Computed values

compound & space group & functional & volume of the conventional unit cell (Z = 1) [Å³] & volume per atom [Å³] \\
\hline
alpha-Mg$_{3}$Bi$_{2}$ & P-3m1 & PW91 & 145.4 & 29.08 \\